crystal & space group & case & functional & remark & result & experimental value \\
\hline
intermetallic IrPd$_{5}$Al$_{6}$ & Immm & - & DFT-r2SCAN & - & elastic constant (C11) 287 GPa; elastic constant (C12) 163 GPa; elastic constant (C13) 92.3 GPa; elastic constant (C22) 214 GPa; elastic constant (C23) 164 GPa; elastic constant (C33) 286 GPa & - \\
intermetallic Sc$_{4}$MgAgZn$_{2}$ & R$\bar{3}$m & - & DFT-r2SCAN & - & elastic constant (C11) 138 GPa; elastic constant (C12) 48.6 GPa; elastic constant (C13) 34.4 GPa; elastic constant (C33) 154 GPa; elastic constant (C44) 33.8 GPa; elastic constant (C14) -16.6 GPa & - \\
KH4F5 & I41/a & K vacancy & DFT-HSE06 & further charges may be stable & transition level above valence band (0/-1) 1.99 eV; transition level below conduction band (0/-1) 7.96 eV & - \\
intermetallic Hf$_{2}$CoZn & P4/mmm & - & r²SCAN+SOC & - & magnetic anisotropy constant 1.94 MJ/m³; magnetic anisotropy energy 0.81 meV per magnetic atom & - \\
CsIr(SO$_{4}$)$_{2}$ & C2/m & - & DFT-r2SCAN & - & energy above hull 0.0 meV/atom; cohesive energy 4.46 eV/atom; density 4.73 g/cm³; formation energy with spin-orbit coupling -1.431 eV/atom & - \\
CrGe$_{2}$F$_{6}$ & C2/c & - & r²SCAN+U+rVV10 & - & Neel temperature 1.5 K; mean field temperature 3.5 K; Curie Weiss temperature -3.9 K; magnon bandwidth 0.45 meV; fastest magnon speed 0.18 km/s; slowest magnon speed 0.11 km/s & - \\
barium iridium silicide BaIr$_{2}$Si$_{9}$ & C2/c & - & DFT-r2SCAN & - & calculated least direct gap 0.58 eV; calculated band gap with spin-orbit coupling 0.41 eV & - \\
intermetallic ScTa$_{2}$Ru$_{3}$ & P4/mmm & - & DFT-r2SCAN & - & states at the Fermi level 0.43 per eV per atom & - \\
C$_{10}$H$_{7}$F$_{2}$MnO$_{2}$ & P$\bar{1}$ & - & r²SCAN+rVV10 & - & hole mass (at 9° from [011]) 13 m_e & - \\
La4BiTe2Se & P2/m & - & r²SCAN+rVV10 & - & shear modulus 31.3 GPa; Young's modulus 80.2 GPa; Poisson ratio 0.28; density 6.91 g/cm³; hydrostatic bulk modulus 61.3 GPa; universal anisotropy index 2.8 & - \\
Sb$_{2}$OS$_{2}$ & C2/m & - & r²SCAN+rVV10 & - & energy above hull 0.0 meV/atom; cohesive energy 3.62 eV/atom; density 4.90 g/cm³; formation energy with spin-orbit coupling -0.686 eV/atom & density 4.68 g/cm³ (kermesite) \\
La$_{3}$AtO$_{7}$ & Cmcm & - & DFT-r2SCAN & - & hole mass (along c) 1.1 m_e; hole mass (along a) 1.9 m_e; hole mass (along b) 2.7 m_e & - \\
intermetallic Pt$_{8}$CuGa$_{2}$ & C2/m & - & DFT-r2SCAN & - & permittivity at 633 nm (ε1) -11; permittivity at 633 nm (ε2) 24 & - \\
intermetallic Ca$_{3}$Au$_{2}$In$_{4}$ & C2/m & - & DFT-r2SCAN & - & bulk modulus 52 GPa & - \\
dysprosium iridium silicide DyIrSi$_{3}$ & I4mm & - & DFT-HSE06 & - & undoped Seebeck coefficient with scattering by density of states (300 K) 6 μV/K; undoped Seebeck coefficient with scattering by density of states (600 K) 9 μV/K; undoped Seebeck coefficient with scattering by density of states (900 K) 12 μV/K & - \\
AgAsS & Pca2$_{1}$ & - & r²SCAN+D4 & - & net magnetic moment 0.00 μB per atom & - \\
CuGePS & R3m & at 600 K & DFT-r2SCAN & - & median free path (heat carriers) 77 nm; median speed (heat carriers) 2.9 km/s; median lifetime (heat carriers) 21 ps & - \\
SnK$_{4}$Te$_{2}$Se$_{2}$ & Pnma & - & r²SCAN+rVV10 & - & field gradient Vzz (Sn) -6.93 ×10²¹ V/m²; field gradient's asymmetry (Sn) 0.59; field gradient Vzz (Se) 35.2 ×10²¹ V/m²; field gradient's asymmetry (Se) 0.10 & - \\
intermetallic V$_{3}$Fe$_{3}$Sn$_{4}$ & P4/mmm & - & DFT-r2SCAN & - & largest atomic moment 3.03 μB; magnetisation 0.42 T; size of the spin polarisation at Fermi level 5 %; lead of parallel spins over the best other order 4 meV per magnetic atom & - \\
zinc selenide ZnSe & P4$_{2}$/mnm & - & DFT-HSE06 & - & calculated band gap 2.56 eV & ZnSe (F-43m): band gap 2.71 eV (direct) \\
gadolinium titanium oxide Gd$_{2}$Ti$_{4}$O$_{11}$ & C2/c & - & DFT-r2SCAN & - & percent change of axes for 1 percent of volume (a) 0.60; percent change of axes for 1 percent of volume (b) 0.15; percent change of axes for 1 percent of volume (c) 0.31 & - \\
C$_{10}$H$_{6}$N$_{4}$O$_{5}$Zn & P$\bar{1}$ & - & r²SCAN+rVV10 & - & hole density of states mass 8.3 m_e; effective density of valence states at 300 K 6e+20 per cm³; distance to the next valence band 0.12 eV & - \\
intermetallic BaMg$_{2}$NiZn & P4/mmm & - & DFT-r2SCAN & - & net magnetic moment 0.06 μB per atom & - \\
La4NiPdN4 & Cmmm & - & DFT-PBEsol & - & volume 17.0 Å³ per atom & - \\